DFT results

Formula; Space group; System; Functional; Formation energy E_f of the defect with charge +1 for a Fermi level at the top of the valence band [eV]; Formation energy E_f of the defect with charge 0 for a Fermi level at the top of the valence band [eV]; Formation energy E_f of the defect with charge -1 for a Fermi level at the top of the valence band [eV]
AlGa2N3; #44; H(i) defect, in the growth limit that most favours this defect; r2SCAN with HSE06 band edges; 0.04; 3.68; 5.62